Simulation summary

Q: What does r2SCAN+rVV10 give for TiSnSe3 (space group P21/m)?
A: The calculated band gap of the monolayer is 0.00 eV.

Task: estimate the r2SCAN+rVV10 result for NaZn2(SO3)2(OH)·H2O (space group P-1).
Answer: calculated band gap of the monolayer 4.88 eV and calculated monolayer direct band gap 4.95 eV

Task: estimate the HSE result for Ta2CuF12 (space group P-1).
Answer: calculated band gap of the monolayer 4.99 eV

Q: What does r2SCAN+rVV10 give for IrTl2I2Br4 (space group C2/m)?
A: The calculated band gap of the monolayer is 0.00 eV.

Q: What does HSE give for ScSbS3 (space group P21/m)?
A: The calculated band gap of the monolayer is 1.49 eV.

Q: What does HSE give for CoAsO4 (space group C2/m)?
A: The calculated band gap of the monolayer is 4.43 eV.

Task: estimate the HSE result for CrSn2F6 (space group P-1).
Answer: calculated band gap of the monolayer 3.52 eV

Task: estimate the HSE result for C2H5CuO4P (space group P21/c).
Answer: calculated band gap of the monolayer 4.29 eV

Q: What does HSE give for C14H15O22S4Sc3 (space group P-1)?
A: The calculated band gap of the monolayer is 4.72 eV.

Task: estimate the HSE result for CrSb2S4Br (space group C2/m).
Answer: calculated band gap of the monolayer 1.98 eV

Q: What does HSE give for PaIBr (space group C2/m)?
A: The calculated band gap of the monolayer is 0.47 eV.

Q: What does HSE give for C4H2N5NaO (space group P21/c)?
A: The calculated band gap of the monolayer is 5.04 eV.

Task: estimate the HSE result for ScLuS2Cl2 (space group Pmm2).
Answer: calculated band gap of the monolayer 3.28 eV

Q: What does HSE give for UO2Br (space group Cmcm)?
A: The calculated band gap of the monolayer is 2.96 eV.

Q: What does HSE give for In2PbI2Br2 (space group C2/m)?
A: The calculated band gap of the monolayer is 2.78 eV.

Q: What does r2SCAN+rVV10 give for Bi3SeCl7 (space group P3m1)?
A: The calculated band gap of the monolayer is 2.83 eV, the calculated monolayer direct band gap is 3.30 eV and the calculated single-layer band gap including spin-orbit interaction is 2.04 eV.

Task: estimate the r2SCAN+rVV10 result for AlPoCl (space group Pnnm).
Answer: calculated band gap of the monolayer 2.97 eV, calculated monolayer direct band gap 2.99 eV and calculated single-layer band gap including spin-orbit interaction 2.40 eV

Q: What does HSE give for GaSe2 (space group P-1)?
A: The calculated band gap of the monolayer is 1.69 eV.

Q: What does HSE give for thallous fluoride (space group Pbcm)?
A: The calculated band gap of the monolayer is 4.48 eV.

Q: What does r2SCAN+rVV10 give for InBiS (space group C2/m)?
A: The calculated band gap of the monolayer is 1.53 eV, the calculated monolayer direct band gap is 1.54 eV and the calculated single-layer band gap including spin-orbit interaction is 1.15 eV.

Task: estimate the HSE result for platinum(IV) sulfide (space group P63mc).
Answer: calculated band gap of the monolayer 2.70 eV

Q: What does HSE give for NaAsBr4 (space group C2/c)?
A: The calculated band gap of the monolayer is 3.74 eV.

Q: What does HSE give for boron monoselenide (space group Fmm2)?
A: The calculated band gap of the monolayer is 3.47 eV.

Q: What does HSE give for elemental phosphorus (space group P-3m1)?
A: The calculated band gap of the monolayer is 2.69 eV.